At the DFT (r2SCAN) level, the hafnium zirconium tin nitride Hf4Zr2Sn3N4 (P3m1) shows a bulk elastic modulus of 158 GPa.
At the DFT (r2SCAN) level, TaNb14Rh intermetallic (P4/mmm) shows a bulk elastic modulus of 185 GPa.